Simulation summary

Within r2SCAN with HSE06 band edges, C on the O site in Cu2HgO4 [I4_1/a] (in equilibrium with the phases into which the crystal would decompose) (remark: further charges may be stable) is found to have an E_form (EF at midgap) of 7.31 eV.
Within DFT (r2SCAN), the random-alloy phase of Fe2.25Cu0.75Sn [P6_3/mmc] is found to have a site-averaged size of the atomic-sphere spin moment on iron of 2.81 μB and a site-averaged size of the atomic-sphere spin moment on tin of 0.07 μB.
Within DFT (r2SCAN), a neutral Mg vacancy in Mg3BN3 [P4/mmm] (site 2h at 0.5 0.5 0.26, Mg-rich) is found to have an unrelaxed E_form of 3.68 eV.
Br8CsMoTl2 [P2/m] was studied in hybrid DFT (HSE06), where its calculated smallest direct gap equals 0.55 eV.
AuRu(SO4)2 [P-1] was studied in DFT (r2SCAN), where its net magnetization equals 0.00 μ_B/atom.
Within DFT (r2SCAN), BNi3Zn [Pmma] is found to have an electronic DOS at the Fermi energy of 0.40 per eV per atom.
Within Boltzmann equation in r2SCAN, ThOSe [P4/nmm] is found to have an off-diagonal share of the lattice thermal conductivity at room temperature from r2SCAN Boltzmann transport of 1.68 %, a ratio of κL in the most conductive direction to that in the least conductive at room temperature (Boltzmann transport, r²SCAN) of 2.09, a r2SCAN BTE phonon thermal conductivity κph in the direction of poorest heat conduction at room temperature of 4.15 W m-1 K-1, an average frequency-normalised phonon broadening at room temperature at the r2SCAN level of 1.2 % and a r²SCAN-calculated mean κph at room temperature of 7.16 W m-1 K-1.
InMnO6Ta [P4_2nm] was studied in r2SCAN+U and HSE06, where its clamped-ion dielectric permittivity ε(∞) equals 5.54, its ionic contribution to the dielectric constant equals 15.7, its optical refractive index equals 2.35, its birefringence δ equals 0.107, its sub-bandgap reflectance equals 0.163 and its electronic polarizability volume equals 14.5 Å³ per formula unit.
Within r2SCAN+rVV10, C12H18Br2 [P2_1/c] is found to have a convex hull distance ΔE_hull of 120 meV/atom, an atomization energy per atom of 4.37 eV per atom and a ρ_calc of 1.86 g cm⁻³.
Within hybrid DFT (HSE06), Sc on the Hf site in melt-quenched amorphous HfSiO4 (remark: this method missed its lab check; a learned potential made the glass) is found to have a trap level σ over sites (vertical transition 0 → -1, energies from Ev) of 0.38 eV.
Au2Ba3P4Zn2 [P-3m1] (-1% biaxial strain in the (0001) plane) was studied in optPBE-vdW, where its cell volume per atom equals 24.7 Å3/atom.
Within r2SCAN+rVV10, AgCsS4Sm2 [Cmcm] is found to have a distance between the nearest silver and sulfur atoms of 2.49 Å, a distance between the nearest samarium and sulfur atoms of 2.79 Å and a distance between the nearest cesium and sulfur atoms of 3.29 Å.